[r²SCAN] HfVFe [Imma]: single-crystal elastic constant C11 = 222 GPa, single-crystal elastic constant C12 = 63.3 GPa, single-crystal elastic constant C13 = 97.3 GPa, single-crystal elastic constant C22 = 298 GPa, single-crystal elastic constant C23 = 83.3 GPa, single-crystal elastic constant C33 = 202 GPa
[r²SCAN] LaNi2Au [Pmma]: single-crystal elastic constant C11 = 167 GPa, single-crystal elastic constant C12 = 86.4 GPa, single-crystal elastic constant C13 = 64.8 GPa, single-crystal elastic constant C22 = 195 GPa, single-crystal elastic constant C23 = 73.1 GPa, single-crystal elastic constant C33 = 133 GPa
[r²SCAN+rVV10] Ag7SbTe6 [R3]: single-crystal elastic constant C11 = 47.5 GPa, single-crystal elastic constant C12 = 38.3 GPa, single-crystal elastic constant C13 = 31.7 GPa, single-crystal elastic constant C33 = 76.1 GPa, single-crystal elastic constant C44 = 23.9 GPa, single-crystal elastic constant C14 = 0.6 GPa
[r²SCAN] AgMgVO4 [I-4]: single-crystal elastic constant C11 = 78.3 GPa, single-crystal elastic constant C12 = 45.4 GPa, single-crystal elastic constant C13 = 56.0 GPa, single-crystal elastic constant C33 = 80.1 GPa, single-crystal elastic constant C44 = 17.2 GPa, single-crystal elastic constant C66 = 17.4 GPa
[r²SCAN] Hf2Nb3Ru [P63/mmc]: single-crystal elastic constant C11 = 252 GPa, single-crystal elastic constant C12 = 116 GPa, single-crystal elastic constant C13 = 135 GPa, single-crystal elastic constant C33 = 287 GPa, single-crystal elastic constant C44 = 62.1 GPa
[r²SCAN] pentanickel tetraphosphide [P63mc]: single-crystal elastic constant C11 = 323 GPa, single-crystal elastic constant C12 = 121 GPa, single-crystal elastic constant C13 = 129 GPa, single-crystal elastic constant C33 = 275 GPa, single-crystal elastic constant C44 = 77.1 GPa
[r²SCAN+rVV10] C11H9N5S [P-1]: single-crystal elastic constant C45 = -1.8 GPa, single-crystal elastic constant C46 = 2.7 GPa, single-crystal elastic constant C56 = -0.1 GPa
[r²SCAN] VIr2Pd [Ama2]: single-crystal elastic constant C11 = 537 GPa, single-crystal elastic constant C12 = 187 GPa, single-crystal elastic constant C13 = 202 GPa, single-crystal elastic constant C22 = 515 GPa, single-crystal elastic constant C23 = 189 GPa, single-crystal elastic constant C33 = 479 GPa
[r²SCAN] LaNi4Ir [Cmmm]: single-crystal elastic constant C44 = 77.2 GPa, single-crystal elastic constant C55 = 74.9 GPa, single-crystal elastic constant C66 = 66.4 GPa
[r²SCAN] bonattite (CuSO4·3H2O): single-crystal elastic constant C46 = 3.8 GPa
[r²SCAN] VAl13 [C2/m]: single-crystal elastic constant C11 = 207 GPa, single-crystal elastic constant C12 = 55.1 GPa, single-crystal elastic constant C13 = 67.9 GPa, single-crystal elastic constant C22 = 124 GPa, single-crystal elastic constant C23 = 85.9 GPa, single-crystal elastic constant C33 = 122 GPa
[r²SCAN] MnAl3 [I4/mmm]: single-crystal elastic constant C11 = 148 GPa, single-crystal elastic constant C12 = 69.7 GPa, single-crystal elastic constant C13 = 58.4 GPa, single-crystal elastic constant C33 = 162 GPa, single-crystal elastic constant C44 = 79.6 GPa, single-crystal elastic constant C66 = 91.1 GPa
[r²SCAN] Mg3ZrRh2 [Amm2]: single-crystal elastic constant C44 = 60.9 GPa, single-crystal elastic constant C55 = 67.6 GPa, single-crystal elastic constant C66 = 66.2 GPa
[r²SCAN] Y3Ni19B10 [C2/m]: single-crystal elastic constant C44 = 69.8 GPa, single-crystal elastic constant C55 = 97.5 GPa, single-crystal elastic constant C66 = 87.5 GPa, single-crystal elastic constant C15 = 17.9 GPa, single-crystal elastic constant C25 = -2.6 GPa, single-crystal elastic constant C35 = -16.4 GPa
[r²SCAN] CaRu4P3 [P4/mmm]: single-crystal elastic constant C11 = 252 GPa, single-crystal elastic constant C12 = 124 GPa, single-crystal elastic constant C13 = 43.2 GPa, single-crystal elastic constant C33 = 120 GPa, single-crystal elastic constant C44 = 45.7 GPa, single-crystal elastic constant C66 = 149 GPa
[r²SCAN+rVV10] C14H20CoCuN4O12 [P-1]: single-crystal elastic constant C44 = 6.2 GPa, single-crystal elastic constant C55 = 7.0 GPa, single-crystal elastic constant C66 = 5.4 GPa, single-crystal elastic constant C14 = -2.0 GPa, single-crystal elastic constant C15 = 1.7 GPa, single-crystal elastic constant C16 = 0.8 GPa
[r²SCAN] Sc2CoAl4Si2 [I4/mmm]: single-crystal elastic constant C11 = 221 GPa, single-crystal elastic constant C12 = 48.9 GPa, single-crystal elastic constant C13 = 52.2 GPa, single-crystal elastic constant C33 = 237 GPa, single-crystal elastic constant C44 = 62.3 GPa, single-crystal elastic constant C66 = 70.1 GPa
[r²SCAN] Fe7Si [I4/mmm]: single-crystal elastic constant C11 = 315 GPa, single-crystal elastic constant C12 = 57.7 GPa, single-crystal elastic constant C13 = 148 GPa, single-crystal elastic constant C33 = 217 GPa, single-crystal elastic constant C44 = 112 GPa, single-crystal elastic constant C66 = 37.1 GPa
[r²SCAN+U] spinel Li2ZnMn3O8: single-crystal elastic constant C11 = 209 GPa, single-crystal elastic constant C12 = 109 GPa, single-crystal elastic constant C44 = 90.3 GPa
[r²SCAN] SrCu(CO3)2 [P-1]: single-crystal elastic constant C11 = 210 GPa, single-crystal elastic constant C12 = 67.3 GPa, single-crystal elastic constant C13 = 56.8 GPa, single-crystal elastic constant C22 = 86.0 GPa, single-crystal elastic constant C23 = 46.2 GPa, single-crystal elastic constant C33 = 77.0 GPa
[r²SCAN+U+rVV10] BaMnSn2F8 [P-1]: single-crystal elastic constant C11 = 63.2 GPa, single-crystal elastic constant C12 = 28.2 GPa, single-crystal elastic constant C13 = 9.4 GPa, single-crystal elastic constant C22 = 63.5 GPa, single-crystal elastic constant C23 = 23.9 GPa, single-crystal elastic constant C33 = 67.2 GPa
[r²SCAN+U+rVV10] titanium trichloride [C2/c]: single-crystal elastic constant C11 = 49.4 GPa, single-crystal elastic constant C12 = 17.7 GPa, single-crystal elastic constant C13 = 4.7 GPa, single-crystal elastic constant C22 = 48.3 GPa, single-crystal elastic constant C23 = 5.8 GPa, single-crystal elastic constant C33 = 25.2 GPa
[r²SCAN+rVV10] Eu3InP3 [Pnma]: single-crystal elastic constant C44 = 39.3 GPa, single-crystal elastic constant C55 = 31.0 GPa, single-crystal elastic constant C66 = 34.2 GPa
[r²SCAN] Ca5RhAg4 [P4/mmm]: single-crystal elastic constant C11 = 68.5 GPa, single-crystal elastic constant C12 = 33.9 GPa, single-crystal elastic constant C13 = 35.7 GPa, single-crystal elastic constant C33 = 60.3 GPa, single-crystal elastic constant C44 = 24.0 GPa, single-crystal elastic constant C66 = 21.6 GPa